Simulation summary

formula, symmetry, method, result
ZnPdF6, R-3, r²SCAN, isochoric heat capacity (50 K) 28.8 J/(mol K); isochoric heat capacity (100 K) 77.6 J/(mol K); isochoric heat capacity (200 K) 136.0 J/(mol K); isochoric heat capacity (298 K) 163.2 J/(mol K); isochoric heat capacity (600 K) 188.8 J/(mol K); isochoric heat capacity (1000 K) 195.2 J/(mol K)
Y11In6Ge4, I4/mmm, r²SCAN, energy above hull 0.0 meV/atom; cohesive energy 4.41 eV/atom; states at Fermi level 0.39 per eV per atom; unenhanced Sommerfeld coefficient 19.1 mJ/(mol K²); density 6.02 g/cm³
chromium manganese aluminum carbide Cr₂Mn₄Al₃C₃, "C2/c, no. 15", r²SCAN, energy above hull 13 meV/atom; cohesive energy 4.63 eV/atom; states at Fermi level 0.36 per eV per atom; unenhanced Sommerfeld coefficient 10.1 mJ/(mol K²); density 5.19 g/cm³
O₂₄P₆TeV₅, "P1, no. 1", r2SCAN+U, energy above hull 84 meV/atom; states at Fermi level 0.24 per eV per atom; unenhanced Sommerfeld coefficient 20.2 mJ/(mol K²); density 3.61 g/cm³; formation energy with spin-orbit coupling -2.367 eV/atom